Simulation summary

WCoSi4 (space group P4/mmm) was studied in SevenNet-0 (machine-learned potential), where its unit cell volume equals 84.97 Å³, its number of atoms in the cell equals 6 and its volume per atom equals 14.16 Å³.

lithium aluminum selenide (space group Pmc2<sub>1</sub>) was studied in HSEsol, where its unit cell volume equals 180.9 Å³ and its number of atoms in the cell equals 8.

Within r2SCAN, EuMg(CO<sub>3</sub>)<sub>2</sub> (space group Pmc2<sub>1</sub>) is found to have a unit cell volume (20 atoms) of 222.0 Å³.

Within SevenNet-0 (machine-learned potential), NbMoCN (space group P3m1) is found to have a unit cell volume (4 atoms) of 43.73 Å³ and a volume per atom of 10.93 Å³.